First-principles data

According to HSE06, FeCuSb2Te2 [Pmc21, No. 26] (remark: not the ground state) has a volume of the conventional unit cell of 353.0 Å³, a number of formula units Z of 2 and a volume per atom of 29.41 Å³.